Calculated properties

| Crystal | Space group | Functional | √⟨v_F²⟩ [10⁵ m/s] | Plasma frequency for light polarized along a [eV] | ωp,b [eV] | Plasma energy along the c direction [eV] |
|---|---|---|---|---|---|---|
| CrB-type ScSi | Cmcm | DFT-r2SCAN | 4.84 | 2.37 | 2.92 | 5.92 |
| Sr4Nb5O15 | C2/m, no. 12 | DFT-r2SCAN | 5.84 | 3.66 | 3.73 | 3.65 |
| ScHfTi | P-6m2 | DFT-r2SCAN | 2.46 | 2.27 | 2.27 | 3.31 |